Computed values

Task: estimate the HSE06+D3(BJ) result for a freestanding sheet of Ga4TeSeS2 (uniaxial strain of +1.5% parallel to the shortest primitive vector, no Poisson relaxation).
Answer: theoretical band-gap energy 2.44 eV

Q: What does DFT-r2SCAN give for Nb2Ir2SnGe in Pm?
A: The E_above_hull is 16 meV/atom, the atomization energy per atom is 6.38 eV/atom, the crystal density is 11.16 g cm⁻³ and the formation energy with SOC is -0.669 eV/atom.